First-principles data

tetragonal K6Mg3H4F8 (space group I-4m2), carriers: holes
functional: HSE06
hole mass in HSE06, in the lightest direction: 0.87 mₑ
assured density-of-states mass of the holes in HSE06: 1.51 mₑ
complexity factor of the holes in HSE06: 1.2
assured complexity factor of the holes in HSE06: 1.2
least vertical distance from the holes' band to the next, near its edge, in HSE06: 1.89 eV